When Mo2N on AlGaAs2(001) is calculated with r2SCAN, the interface energy E_int is 1.02 J m⁻².
We ran r2SCAN on the Hf5Si3/Si(110) contact, with In segregation and found that its interface energy E_int is 1.07 J m⁻².
We ran r2SCAN on the CoGa/c-BN(001) contact and found that its interface energy E_int is 4.41 J m⁻².
We ran r2SCAN on AuGa2 on ZnS(110) and found that its interface energy E_int is 0.707 J m⁻².
When PdSn4 on AlGaN2(0001) is calculated with r2SCAN, the interface energy E_int is 1.17 J m⁻².
We ran r2SCAN on the Sc3In/ZnO(000-1) contact and found that its interface energy E_int is -7.76 J m⁻².
We ran r2SCAN on the ScNi2/SiGe(110) contact and found that its interface energy E_int is -0.14 J m⁻².
We ran r2SCAN on V on InAs(110) and found that its interface energy E_int is 0.182 J m⁻².
We ran r2SCAN on the Be/ZnO(10-10) contact and found that its interface energy E_int is -1.91 J m⁻².
When the ZrOs/GaN(000-1) contact is calculated with r2SCAN, the interface energy E_int is 1.80 J m⁻².
We ran r2SCAN on Er3Si5 on BeTe(110) and found that its interface energy E_int is -0.0198 J m⁻².
When PtGe on GaN(0001) is calculated with r2SCAN, the interface energy E_int is 1.37 J m⁻².
We ran r2SCAN on the HfB2/ZnSe(110) contact and found that its interface energy E_int is 1.04 J m⁻².
When Sc5Sn3 on 4H-SiC(000-1) is calculated with r2SCAN, the interface energy E_int is 1.21 J m⁻².
When the Nb/GaN(10-10) contact is calculated with r2SCAN, the interface energy E_int is 0.74 J m⁻².
We ran r2SCAN on the TiSi2/AlGaN2(10-10) contact and found that its interface energy E_int is 0.36 J m⁻².
We ran r2SCAN on the K/AlGaAs2(110) contact and found that its interface energy E_int is -0.06 J m⁻².
We ran r2SCAN on the NiSi2/CdSe(10-10) contact and found that its interface energy E_int is 0.99 J m⁻².
When the YRh/CdZnTe2(001) contact is calculated with r2SCAN, the interface energy E_int is -0.21 J m⁻².
When the MoP/Ge(110) contact is calculated with r2SCAN, the interface energy E_int is 1.36 J m⁻².
When the NiSi/Si(001) contact, with As segregation is calculated with r2SCAN, the interface energy E_int is 1.31 J m⁻².
We ran r2SCAN on the AuGa2/InGaAs2(001) contact and found that its interface energy E_int is 0.49 J m⁻².
When the PtSn2/6H-SiC(0001) contact is calculated with r2SCAN, the interface energy E_int is 1.52 J m⁻².
We ran r2SCAN on the α-FeSi2/6H-SiC(0001) contact and found that its interface energy E_int is 1.36 J m⁻².
When the PtSi/Si(001) contact, with Mg segregation is calculated with r2SCAN, the interface energy E_int is 0.58 J m⁻².
When the TaC/GaAs(110) contact is calculated with r2SCAN, the interface energy E_int is 1.19 J m⁻².
When the TaCr2/InP(001) contact is calculated with r2SCAN, the interface energy E_int is 0.59 J m⁻².
When the Y3Si5/AlN(000-1) contact is calculated with r2SCAN, the interface energy E_int is 1.39 J m⁻².
When the ZrNi2Ga/4H-SiC(000-1) contact is calculated with r2SCAN, the interface energy E_int is 1.51 J m⁻².
We ran r2SCAN on the Nb6C5/c-BN(001) contact and found that its interface energy E_int is 4.85 J m⁻².
When the Zr/Cd2SeTe(001) contact is calculated with r2SCAN, the interface energy E_int is -0.85 J m⁻².
We ran r2SCAN on the Zr3Co/GaN(0001) contact and found that its interface energy E_int is -1.24 J m⁻².